Simulation summary

r2SCAN gives a (1 1 0) slab of orthorhombic Er4KGe4 (#62) a surface formation energy of 0.7 J/m^2.

PET-OMat-S (machine-learned potential) gives the (100) surface of Ta4Mn (I4/m) (10.8 Å film) a surface formation energy of 2.6 J/m^2.

r2SCAN predicts that a (1 0 0) slab of tetragonal Pt2OS (#115) has a surface formation energy of 1.4 J/m^2.

r2SCAN gives a (3 1 0) slab of cubic Sc5CuS8 (#216) a surface formation energy of 0.7 J/m^2.

r2SCAN predicts that the (110) surface of V2MoIn (Fm-3m) has a surface formation energy of 1.8 J/m^2.

r2SCAN predicts that a (0 1 0) slab of monoclinic UCaBa2O6 (#14) has a surface formation energy of 1.0 J/m^2.

RPBE gives a (20-21) slab of hexagonal Mn6ScGe6 (#191) a surface formation energy of 1.4 J/m^2.

r2SCAN predicts that a (2 1 3) slab of tetragonal Tc2Nb (#139) has a surface formation energy of 2.8 J/m^2.